- SnSiSe3 (P2_1/c), electron self-trapping: r²SCAN+rVV10 (remark: no self-trapped carrier was found) polaron binding energy 0.00 eV
- RbMoO6I (Pna2_1), self-localized hole: r²SCAN polaron binding energy 0.64 eV, level position above the VBM 1.58 eV, strain energy of the distorted lattice 0.94 eV, hopping barrier 0.14 eV